First-principles data

Compound & Symmetry & Method & Remark & Result \\
\hline
In4AlNP4 & R3m & PET-OMat-S (machine-learned potential) & - & conventional cell volume (hexagonal axes) 695.2 Å³; number of atoms in the cell 30; volume per atom 23.17 Å³ \\
ZnInNO & Pca21 & PBEsol & - & volume of the conventional unit cell 218.5 Å³; number of formula units Z 4 \\
monoclinic CoNi$_{2}$Rh$_{3}$Al$_{6}$ & Pm & MACE-MPA-0 (machine-learned potential) & - & volume of the unit cell 153.3 Å³; number of atoms in the cell 12; volume per atom 12.78 Å³ \\
BaCoF6 & R-3m & PET-OMat-S (machine-learned potential) & - & cell volume V (hexagonal axes) 342.6 Å³; number of atoms in the cell 24 \\
orthorhombic Mo$_{2}$RuNi & Pmm2 & r²SCAN+SOC & - & unit cell volume (Z = 1) 55.23 Å³ \\
monoclinic TaNb$_{3}$P$_{4}$O$_{4}$ & Cm & HSE06 & - & unit cell volume 454.8 Å³; number of formula units Z 2 \\
tetragonal Zr$_{5}$Ru$_{4}$Ni & P4/mmm & PBEsol & - & unit cell volume 167.0 Å³; number of formula units Z 1 \\
TiVNi2Si3Ge & C2/m & PBEsol & - & unit cell volume (Z = 2) 199.6 Å³; volume per atom 12.48 Å³ \\
Ti4IrNi3 & R-3m & SOGGA & - & unit-cell volume (hexagonal axes, Z = 3) 321.2 Å³ \\
monoclinic Al$_{3}$AsTe$_{2}$ & C2/m & PBEsol & - & unit cell volume 264.2 Å³; number of formula units Z 2 \\
rock-salt PrN & - & r2SCAN & - & unit cell volume (8 atoms) 141.8 Å³; volume per atom 17.73 Å³ \\
monoclinic SiGe$_{4}$C & Cm & PBEsol & - & unit cell volume (12 atoms) 218.1 Å³; volume per atom 18.17 Å³ \\
monoclinic Hf$_{2}$Ti$_{4}$In$_{3}$ & C2/m & r2SCAN & - & volume of the unit cell (Z = 2) 353.4 Å³; volume per atom 19.63 Å³ \\
rhombohedral TaCN$_{3}$ & R32 & r²SCAN+rVV10 & - & volume of the conventional unit cell (hexagonal axes, Z = 3) 144.9 Å³ \\
monoclinic Y$_{6}$ScInN$_{8}$ & P2/m & r²SCAN+rVV10 & - & volume of the unit cell 222.8 Å³; number of formula units Z 1 \\
cubic NpP & Pm$\bar{3}$m & r2SCAN & - & cell volume V (Z = 1) 41.70 Å³ \\
rhombohedral Ti$_{4}$NbMo$_{3}$C$_{4}$ & R3m & PBEsol & - & cell volume V (hexagonal axes) 454.5 Å³; number of atoms in the cell 36 \\
monoclinic Ge & C2/m & Tersoff (force field) & - & volume of the conventional unit cell 383.4 Å³; number of atoms in the cell 16 \\
Ti(SCN)2Cl2 & P2/c & r²SCAN+D4 & - & volume of the conventional unit cell (Z = 2) 412.0 Å³ \\
triclinic Si$_{2}$GeC & P1 & PBEsol & - & volume of the unit cell (Z = 3) 180.4 Å³ \\
cubic YGa$_{2}$ & Fd$\bar{3}$m & MS0 & - & unit cell volume 462.6 Å³; number of atoms in the cell 24 \\
LiSi5BO12 & Cc & r2SCAN & - & cell volume 2940 Å³; number of atoms in the cell 152; volume per atom 19.34 Å³ \\
orthorhombic CoNiAl$_{2}$ & Pmc2$_{1}$ & EAM (force field) & doubtful: it relaxed to a cell whose proportions differ from the given one's by over 8% & unit cell volume 93.05 Å³; number of atoms in the cell 8 \\
tetragonal SrPbS$_{2}$ & P4/mmm & r²SCAN+rVV10 & - & cell volume (Z = 1) 106.8 Å³ \\
tetragonal Mo$_{4}$RhB$_{4}$ & P$\bar{4}$m2 & r2SCAN & - & unit cell volume 96.93 Å³; number of formula units Z 1; volume per atom 10.77 Å³ \\
trigonal TaVHgC & P$\bar{3}$m1 & r2SCAN & - & volume of the unit cell (Z = 2) 116.4 Å³ \\
monoclinic NbW$_{2}$ZrSi$_{4}$ & Pm & PBEsol & - & unit cell volume 241.4 Å³; number of formula units Z 2; volume per atom 15.08 Å³ \\
double perovskite Sr$_{2}$MgMoO$_{6}$ & I4/m & PBE & - & unit cell volume 257.2 Å³; number of formula units Z 2 \\
Mo3NbS8 & P-6m2 & GFN1-xTB (tight binding) & doubtful: it relaxed to a cell whose proportions differ from the given one's by over 8% & cell volume (Z = 1) 208.7 Å³ \\
Mn2Ni3Sb2 & Pn-3m & r2SCAN & - & unit cell volume 213.6 Å³; number of atoms in the cell 14; volume per atom 15.26 Å³ \\
tetragonal Zr$_{2}$Nb$_{2}$Si$_{4}$Sb$_{2}$SeS & P4mm & r2SCAN & - & unit cell volume 217.1 Å³; number of formula units Z 1 \\
monoclinic IrRh$_{5}$Al$_{8}$ & P2/m & PET-MAD-S 1.6 (machine-learned potential) & - & cell volume 205.4 Å³; number of formula units Z 1 \\